Simulation summary

Na3Ti8O16 (Pm) by r²SCAN+DMFT at 600 K with no U on the anions -> optical spectral weight ratio SW_DMFT/SW_band (0.5 eV cutoff) 55 %, DMFT luminous transmittance of a 10 nm thick metallic film 93 %, solar absorptance αs of a planar surface (DMFT) 84.3 %, α(5000 nm) from DMFT 11.2 per μm, DMFT reflectance at 5000 nm 48 %, Eg from paramagnetic DMFT optics 0.0 eV
WNiIr₂ (I4/mmm) by r2SCAN -> electric field gradient (EFG) Vzz at tungsten nuclei -6.80 ×10²¹ V/m², EFG asymmetry parameter η at the W site 0.00, electric field gradient (EFG) Vzz at nickel nuclei -0.90 ×10²¹ V/m², EFG asymmetry parameter η at the Ni site 0.00, magnitude of e²qQ/h at the Ni site 3.53 MHz, highest zero-field quadrupole resonance frequency of the Ni nuclei 1.77 MHz
In₅N₃P₂(112̄0) surface (R3m), 7.5 Å thick by PBEsol -> surface electron affinity (EA) 4.65 eV
Co₁₀Ge₃O₁₆ (R3̄m), at 600 kelvin by r²SCAN+U -> median mean free path of heat carriers 26 nm, median group velocity of heat-carrying phonons 3.5 km/s, thermal-conductivity-weighted median phonon lifetime 6.5 ps
kawazulite (Bi₂Te₂Se) by r²SCAN+rVV10 -> root-mean-square displacement of Bi along one axis at 0 K 0.038 Å, root-mean-square displacement of Te along one axis at 0 K 0.041 Å, root-mean-square displacement of Se along one axis at 0 K 0.046 Å
Ta₂Mn (I4/mcm) by r²SCAN+rVV10 -> magnetic moment 0.45 Bohr magnetons per atom
Y₄TiRh₅ (P4/mmm) by r2SCAN -> PDOS(EF) of yttrium 4d orbitals per eV per atom of Y 0.29, PDOS(EF) of titanium 3d orbitals per eV per atom of Ti 1.11, PDOS(EF) of rhodium 4d orbitals per eV per atom of Rh 0.41
Sr₂CuGaO₃S (P4/nmm), La-on-Sr substitution, Wyckoff position 2c at (0.25, 0.25, 0.18), growth conditions giving the defect its lowest formation energy by r²SCAN with HSE06 band edges -> energy of defect formation with the Fermi level at the gap centre 0.88 eV
CaHPO₃·H₂O (P2₁/c) by r²SCAN+rVV10 -> dω/dP of the highest-frequency phonon -17.2 cm-1/GPa, −∂ln ν/∂ln V for the topmost phonon mode -0.24, min. Grüneisen γ (modes ≥ 50 cm-1) -2.2, modulus of volume elasticity 48 GPa
gallium orthovanadate (C2/m) by r²SCAN+rVV10 -> mh* (harmonic average over directions) 2.070 m_e
MgInF₅ (C2/c), n-type conduction by r²SCAN with spin–orbit coupling -> maximum power factor per unit relaxation time (PF/τ) at 300 K 3.2 ×10¹⁰ W/(m K² s), maximum power factor per unit relaxation time (PF/τ) at 600 K 8.7 ×10¹⁰ W/(m K² s), maximum power factor per unit relaxation time (PF/τ) at 900 K 16 ×10¹⁰ W/(m K² s)
MnFe₇ (Im3̄m) by MEAM (force field) -> bulk modulus 169 GPa
3R-copper(I) gallium oxide by r2SCAN -> mean coefficient of linear thermal expansion at 100 K 2.4 ppm/K, mean coefficient of linear thermal expansion at 200 K 5.2 ppm/K, mean coefficient of linear thermal expansion at 300 K 6.9 ppm/K, mean coefficient of linear thermal expansion at 400 K 7.7 ppm/K, mean coefficient of linear thermal expansion at 500 K 8.2 ppm/K, mean coefficient of linear thermal expansion at 700 K 8.7 ppm/K
Cs4CuAgAs2 (C2/m), at 300 K by r²SCAN+rVV10 -> phonon thermal conductivity (κph) 0.70 W/m-K, κ_lat without phonon-isotope scattering 0.70 W/m-K, lattice contribution to the thermal conductivity with 100 nm grains 0.62 W/m-K, phononic thermal diffusivity 0.60 mm²/s, volumetric heat capacity at constant volume 1.17 MJ/(m³ K), heat-capacity-weighted phonon–phonon linewidth in per cent of frequency 5.0
alpha-MnMoO4-type chromium(III) vanadate(010) surface (C2/m), terminated by 2 O (out of 6 O), with Cr, a half layer of V, 4 O (out of 6 O) and Cr₂V₂O₄ beneath, from the bulk band edges by HSE06 -> surface IP 7.73 eV
MnTi₂F₉ (Cc) by r²SCAN+U (remark: the magnetic order is undecided) -> highest magnetic moment on any atom 4.19 Bohr magnetons, spontaneous magnetization 0.42 T, ferromagnetic stabilization energy relative to the lowest competing magnetic order 0.0 meV per magnetic atom